First-principles data

- FeCuY$_2$O$_6$ in P2$_1$/c: r2SCAN+U energy above hull 8 meV/atom, density 5.93 g/cm³
- OsSr$_2$LiN$_4$ in P2$_1$/m: r²SCAN energy above hull 0.0 meV/atom, cohesive energy 4.74 eV/atom, density 6.00 g/cm³, formation energy with spin-orbit coupling -0.685 eV/atom
- PuHgCuO$_5$ in C2/c: r²SCAN energy above hull 109 meV/atom, cohesive energy 4.26 eV/atom, density 8.11 g/cm³, formation energy with spin-orbit coupling -1.588 eV/atom
- C9H14ClNO4S2 in P-1: r2SCAN+rVV10 energy above hull 210 meV/atom, cohesive energy 4.42 eV/atom, density 1.68 g/cm³
- La2B8O15 in P2/c: r²SCAN energy above hull 10 meV/atom, cohesive energy 6.90 eV/atom, density 4.62 g/cm³
- C$_{16}$H$_{15}$N$_3$O$_4$ in P-1: r2SCAN+rVV10 energy above hull 259 meV/atom, cohesive energy 5.03 eV/atom, density 1.54 g/cm³
- CsBiHg2S4 in I222: r2SCAN+rVV10 energy above hull 96 meV/atom, cohesive energy 2.65 eV/atom, density 5.83 g/cm³, formation energy with spin-orbit coupling -0.478 eV/atom
- Mg$_2$TlNaF$_6$ in P4/mmm: r²SCAN energy above hull 27 meV/atom, cohesive energy 4.45 eV/atom, density 5.12 g/cm³, formation energy with spin-orbit coupling -3.244 eV/atom